Computed values

Calculations on tetragonal InZn2Pd5 (I4/mmm) with r2SCAN yield an electric field gradient V_zz at Zn of -0.85 ×10²¹ V/m², a zinc electric field gradient (EFG) asymmetry parameter of 0.00, a magnitude of the Zn quadrupole coupling constant of 2.50 MHz, a position of the highest-frequency peak in the zinc NQR spectrum of 0.751 MHz, an electric field gradient V_zz at In of -1.18 ×10²¹ V/m² and an indium electric field gradient (EFG) asymmetry parameter of 0.00.
Calculations on YCo2Al3 (Cmcm) with r2SCAN yield an electric field gradient V_zz at Y of -7.03 ×10²¹ V/m², an yttrium electric field gradient (EFG) asymmetry parameter of 0.10, an electric field gradient V_zz at Co of -3.65 ×10²¹ V/m², a cobalt electric field gradient (EFG) asymmetry parameter of 0.63, a magnitude of the Co quadrupole coupling constant of 37.1 MHz and a position of the highest-frequency peak in the cobalt NQR spectrum of 7.61 MHz.
With r2SCAN+rVV10, we obtain for monoclinic Th(SO4)2·9H2O (P21/m) an electric field gradient V_zz at Th of 8.56 ×10²¹ V/m², a thorium electric field gradient (EFG) asymmetry parameter of 0.32, a magnitude of the Th quadrupole coupling constant of 644 MHz, a position of the highest-frequency peak in the thorium NQR spectrum of 190 MHz, an electric field gradient V_zz at S of 1.15 ×10²¹ V/m² and a sulfur electric field gradient (EFG) asymmetry parameter of 0.60.
Calculations on monoclinic NpSc2CuO8 (C2/m) with r2SCAN+U yield an electric field gradient V_zz at Cu of -16.8 ×10²¹ V/m², a copper electric field gradient (EFG) asymmetry parameter of 0.17, a magnitude of the Cu quadrupole coupling constant of 89.2 MHz, a position of the highest-frequency peak in the copper NQR spectrum of 44.8 MHz, an electric field gradient V_zz at Sc of -2.82 ×10²¹ V/m² and a scandium electric field gradient (EFG) asymmetry parameter of 0.13.
Calculations on trigonal Mn2AgRb3Br8 (P-3m1) with r2SCAN+U+rVV10 yield an electric field gradient V_zz at Ag of -1.66 ×10²¹ V/m², a silver electric field gradient (EFG) asymmetry parameter of 0.00, an electric field gradient V_zz at Mn of -3.49 ×10²¹ V/m², a manganese electric field gradient (EFG) asymmetry parameter of 0.00, a magnitude of the Mn quadrupole coupling constant of 27.9 MHz and a position of the highest-frequency peak in the manganese NQR spectrum of 8.36 MHz.
With r2SCAN, we obtain for orthorhombic LaGe5 (Immm) an electric field gradient V_zz at La of -6.83 ×10²¹ V/m², a lanthanum electric field gradient (EFG) asymmetry parameter of 0.21, a magnitude of the La quadrupole coupling constant of 34.0 MHz and a position of the highest-frequency peak in the lanthanum NQR spectrum of 7.26 MHz.
Calculations on tetragonal In4KBr5 (I4/m) with r2SCAN+rVV10 yield an electric field gradient V_zz at K of 0.33 ×10²¹ V/m², a potassium electric field gradient (EFG) asymmetry parameter of 0.00, a magnitude of the K quadrupole coupling constant of 0.482 MHz, a position of the highest-frequency peak in the potassium NQR spectrum of 0.241 MHz, an electric field gradient V_zz at In of 0.95 ×10²¹ V/m² and an indium electric field gradient (EFG) asymmetry parameter of 0.18.
With r2SCAN, we obtain for tetragonal Ni10LaSi2 (P4/nmm) an electric field gradient V_zz at La of 0.97 ×10²¹ V/m², a lanthanum electric field gradient (EFG) asymmetry parameter of 0.00, a magnitude of the La quadrupole coupling constant of 4.85 MHz, a position of the highest-frequency peak in the lanthanum NQR spectrum of 1.04 MHz, an electric field gradient V_zz at Si of -2.95 ×10²¹ V/m² and a silicon electric field gradient (EFG) asymmetry parameter of 0.28.
With r2SCAN+U, we obtain for TlHgPuBr6 (P-31c) an electric field gradient V_zz at Tl of -1.22 ×10²¹ V/m², a thallium electric field gradient (EFG) asymmetry parameter of 0.62, an electric field gradient V_zz at Br of -15.7 ×10²¹ V/m², a bromine electric field gradient (EFG) asymmetry parameter of 0.81, a magnitude of the Br quadrupole coupling constant of 117 MHz and a position of the highest-frequency peak in the bromine NQR spectrum of 64.9 MHz.
Calculations on orthorhombic Pb3Pd2RhCe2La (Amm2) with r2SCAN yield an electric field gradient V_zz at Pd of 16.4 ×10²¹ V/m², a palladium electric field gradient (EFG) asymmetry parameter of 0.03, a magnitude of the Pd quadrupole coupling constant of 262 MHz and a position of the highest-frequency peak in the palladium NQR spectrum of 78.4 MHz.
With r2SCAN, we obtain for monoclinic Rh3Ni2Co4 (C2/m) an electric field gradient V_zz at Ni of -0.77 ×10²¹ V/m², a nickel electric field gradient (EFG) asymmetry parameter of 0.20, a magnitude of the Ni quadrupole coupling constant of 3.02 MHz and a position of the highest-frequency peak in the nickel NQR spectrum of 1.52 MHz.
With r2SCAN+rVV10, we obtain for triclinic C19H17NO3 (P-1) an electric field gradient V_zz at N of -7.80 ×10²¹ V/m², a nitrogen electric field gradient (EFG) asymmetry parameter of 0.40, a magnitude of the N quadrupole coupling constant of 3.86 MHz and a position of the highest-frequency peak in the nitrogen NQR spectrum of 3.27 MHz.